formula & space group & case & functional & result \\
\hline
Cu3Sb & P4/nmm, tetragonal & - & r2SCAN & bulk elastic modulus 38 GPa \\
Fe3Ir2Ni & Cmmm, orthorhombic & - & r2SCAN & density of states at the Fermi level with spin-orbit coupling 0.53 per eV per atom; E_coh with spin-orbit coupling 5.32 eV atom⁻¹ \\
Ba6Au5Sn & Immm & - & r2SCAN & ρ × λ (worst axis) 30.2 ×10⁻¹⁶ Ω m² \\
CaLaPtZn & Amm2 & - & r2SCAN & density of states at the Fermi energy 0.55 per eV per atom \\
Y3NiRh2In3 & P-62m & - & r2SCAN & Im ε_inter at ħω = 3 eV 12; Im ε_inter at ħω = 5 eV 7.1 \\
monoclinic GeP & C2/m & at 600 K & r2SCAN+rVV10 & κ_lat (a axis) 3.5 W m-1 K-1; LTC along the b-axis 23 W m-1 K-1; lattice thermal conductivity along [001] 5.0 W m-1 K-1 \\
CaF3In & R3m, rhombohedral & evaluated at temperature T = 300 K & r2SCAN & 3rd-order/2nd-order force ratio in percent for thermal displacements with classical statistics 28; percentage contribution of four-phonon processes to the scattering of heat-carrying phonons 12; wave-like tunneling share of κL in percent 13 \\
2H-MoS2 & - & Bi_{S} center, in the growth regime where the defect forms most readily & r2SCAN+rVV10 with HSE06 band edges & defect formation energy at the valence band maximum (q = +1) 1.52 eV; defect formation energy at the valence band maximum (q = 0) 1.26 eV; defect formation energy at the valence band maximum (q = -1) 1.59 eV \\